{"compound": "WMoO6", "space_group": "P4cc", "system": "-1% biaxial strain in the (100) plane", "method": "PBEsol", "lowest optical phonon at the zone centre (negative if imaginary) [cm⁻¹]": -191.3}
{"compound": "NbSe", "space_group": "Pm-3m", "method": "PBEsol", "lowest optical phonon at the zone centre (negative if imaginary) [cm⁻¹]": -102.6}